r2SCAN meta-GGA run on Sc4Mg5Hf in P4/mmm, #123 finished: maximum ρλ over the transport axes = 25.9 ×10⁻¹⁶ Ω m²